We ran r2SCAN+rVV10 on Ca6Bi3As (P21/c) and found that its average atomic basin volume of calcium from Bader analysis is 17.1 Å3, its average atomic basin volume of bismuth from Bader analysis is 64.6 Å3 and its average atomic basin volume of arsenic from Bader analysis is 48.2 Å3.

We ran r2SCAN on HfZr2Ru5B2 (P4/mbm) and found that its average atomic basin volume of hafnium from Bader analysis is 12.4 Å3, its average atomic basin volume of zirconium from Bader analysis is 12.7 Å3, its average atomic basin volume of ruthenium from Bader analysis is 17.4 Å3 and its average atomic basin volume of boron from Bader analysis is 7.9 Å3.

When Ti2MnRh9 (P4/mmm) is calculated with r2SCAN, the average atomic basin volume of titanium from Bader analysis is 8.8 Å3, the average atomic basin volume of manganese from Bader analysis is 9.9 Å3 and the average atomic basin volume of rhodium from Bader analysis is 15.4 Å3.

We ran r2SCAN+U on BiMoO4 (Cmcm) and found that its average atomic basin volume of bismuth from Bader analysis is 19.4 Å3, its average atomic basin volume of molybdenum from Bader analysis is 9.4 Å3 and its average atomic basin volume of oxygen from Bader analysis is 13.3 Å3.

When Ba2Pd4Ga3Ge (P-4m2) is calculated with r2SCAN, the average atomic basin volume of barium from Bader analysis is 24.8 Å3, the average atomic basin volume of palladium from Bader analysis is 22.7 Å3, the average atomic basin volume of gallium from Bader analysis is 17.4 Å3 and the average atomic basin volume of germanium from Bader analysis is 19.7 Å3.

We ran r2SCAN on fluorite-type praseodymium dihydride and found that its average atomic basin volume of praseodymium from Bader analysis is 22.4 Å3 and its average atomic basin volume of hydrogen from Bader analysis is 10.3 Å3.

When Zr2NiIr3Si4 (P-4m2) is calculated with r2SCAN, the average atomic basin volume of zirconium from Bader analysis is 13.8 Å3, the average atomic basin volume of nickel from Bader analysis is 12.2 Å3, the average atomic basin volume of iridium from Bader analysis is 24.1 Å3 and the average atomic basin volume of silicon from Bader analysis is 10.1 Å3.

We ran r2SCAN on Ca2GeSi2 (C2/m) and found that its average atomic basin volume of calcium from Bader analysis is 14.7 Å3, its average atomic basin volume of germanium from Bader analysis is 27.2 Å3 and its average atomic basin volume of silicon from Bader analysis is 28.3 Å3.

We ran r2SCAN+U on LiPu4O12 (P-1) and found that its average atomic basin volume of lithium from Bader analysis is 3.6 Å3, its average atomic basin volume of plutonium from Bader analysis is 15.2 Å3 and its average atomic basin volume of oxygen from Bader analysis is 16.0 Å3.

We ran r2SCAN on Ni12Sn3As (P4/mmm) and found that its average atomic basin volume of nickel from Bader analysis is 11.4 Å3, its average atomic basin volume of tin from Bader analysis is 14.7 Å3 and its average atomic basin volume of arsenic from Bader analysis is 14.1 Å3.

We ran r2SCAN on Mg2ZnGa5 (Pbam) and found that its average atomic basin volume of magnesium from Bader analysis is 6.1 Å3, its average atomic basin volume of zinc from Bader analysis is 18.6 Å3 and its average atomic basin volume of gallium from Bader analysis is 21.5 Å3.

We ran r2SCAN on Ti3Au2Ga3 (Immm) and found that its average atomic basin volume of titanium from Bader analysis is 11.7 Å3, its average atomic basin volume of gold from Bader analysis is 20.6 Å3 and its average atomic basin volume of gallium from Bader analysis is 17.7 Å3.

When C11H15Cl2N2O3Re (P21) is calculated with r2SCAN+rVV10, the average atomic basin volume of nitrogen from Bader analysis is 10.9 Å3, the average atomic basin volume of hydrogen from Bader analysis is 6.1 Å3, the average atomic basin volume of rhenium from Bader analysis is 12.2 Å3, the average atomic basin volume of carbon from Bader analysis is 9.2 Å3, the average atomic basin volume of oxygen from Bader analysis is 16.1 Å3 and the average atomic basin volume of chlorine from Bader analysis is 31.7 Å3.

When SrMgAu2In (I-4m2) is calculated with r2SCAN, the average atomic basin volume of strontium from Bader analysis is 20.1 Å3, the average atomic basin volume of magnesium from Bader analysis is 7.4 Å3, the average atomic basin volume of gold from Bader analysis is 34.0 Å3 and the average atomic basin volume of indium from Bader analysis is 25.2 Å3.

When NaCrTiS4 (Cm) is calculated with r2SCAN, the average atomic basin volume of sodium from Bader analysis is 9.9 Å3, the average atomic basin volume of chromium from Bader analysis is 9.5 Å3, the average atomic basin volume of titanium from Bader analysis is 8.7 Å3 and the average atomic basin volume of sulfur from Bader analysis is 28.0 Å3.

We ran r2SCAN on La4Ag3Si (P4/mmm) and found that its average atomic basin volume of lanthanum from Bader analysis is 24.5 Å3, its average atomic basin volume of silver from Bader analysis is 30.6 Å3 and its average atomic basin volume of silicon from Bader analysis is 28.6 Å3.

When ScCu4Si2 (R-3m) is calculated with r2SCAN, the average atomic basin volume of scandium from Bader analysis is 11.2 Å3, the average atomic basin volume of copper from Bader analysis is 12.8 Å3 and the average atomic basin volume of silicon from Bader analysis is 17.3 Å3.

We ran r2SCAN+U on TlSr2FeO5 (Cmc21) and found that its average atomic basin volume of thallium from Bader analysis is 15.9 Å3, its average atomic basin volume of strontium from Bader analysis is 15.9 Å3, its average atomic basin volume of iron from Bader analysis is 9.3 Å3 and its average atomic basin volume of oxygen from Bader analysis is 14.2 Å3.

We ran r2SCAN on Y2Rh3Ga5 (Ibam) and found that its average atomic basin volume of yttrium from Bader analysis is 15.5 Å3, its average atomic basin volume of rhodium from Bader analysis is 21.0 Å3 and its average atomic basin volume of gallium from Bader analysis is 16.4 Å3.

We ran r2SCAN on Rb2BeO2 (C2/m) and found that its average atomic basin volume of rubidium from Bader analysis is 27.6 Å3, its average atomic basin volume of beryllium from Bader analysis is 1.7 Å3 and its average atomic basin volume of oxygen from Bader analysis is 20.9 Å3.

We ran r2SCAN+rVV10 on K3Nd3P4S16 (C2/c) and found that its average atomic basin volume of potassium from Bader analysis is 21.3 Å3, its average atomic basin volume of neodymium from Bader analysis is 18.7 Å3, its average atomic basin volume of phosphorus from Bader analysis is 10.0 Å3 and its average atomic basin volume of sulfur from Bader analysis is 31.2 Å3.

When CsLiSnBr6 (P312) is calculated with r2SCAN+rVV10, the average atomic basin volume of cesium from Bader analysis is 39.4 Å3, the average atomic basin volume of lithium from Bader analysis is 3.8 Å3, the average atomic basin volume of tin from Bader analysis is 14.6 Å3 and the average atomic basin volume of bromine from Bader analysis is 39.3 Å3.

We ran r2SCAN on LaSc2O4 (Fd-3m) and found that its average atomic basin volume of lanthanum from Bader analysis is 22.2 Å3, its average atomic basin volume of scandium from Bader analysis is 9.2 Å3 and its average atomic basin volume of oxygen from Bader analysis is 14.9 Å3.

We ran r2SCAN on EuLuCuS3 (Cmcm) and found that its average atomic basin volume of europium from Bader analysis is 19.7 Å3, its average atomic basin volume of lutetium from Bader analysis is 13.4 Å3, its average atomic basin volume of copper from Bader analysis is 12.6 Å3 and its average atomic basin volume of sulfur from Bader analysis is 25.8 Å3.